Simulation summary

r2SCAN+U run on VBa11O13 (space group P4/mmm, #123) finished: magnetic moment = 0.00 μB/formula unit
HSE run on zinc(II) oxide (ZnO) (space group P31m, #157) finished: magnetic moment = 0.00 μB/formula unit
r²SCAN run on Pd6WY (space group P4/mmm, #123) finished: magnetic moment = 1.24 μB/formula unit
GGA-PBEsol run on FeKTe2 (space group C2/c, #15) finished: magnetic moment = 0.00 μB/formula unit
r²SCAN run on Zn6AgLi (space group Pmm2, #25) finished: magnetic moment = 0.00 μB/formula unit
r²SCAN run on tungsten digermanide (WGe2) (space group I4/mmm, #139) finished: magnetic moment = 0.00 μB/formula unit
r²SCAN run on delafossite silver indium oxide finished: magnetic moment = 0.00 μB/formula unit
GGA-PBE run on Cu2Sr (space group P6/mmm, #191) finished: magnetic moment = 0.00 μB/formula unit